Formula & Space group & Method & Remark & ω_max(Γ) [cm-1] \\
\hline
AsNiSb & Cc & DFT (r2SCAN) & without LO-TO splitting & 293 \\
KNO & P21/m & DFT (r2SCAN) & without LO-TO splitting & 1332 \\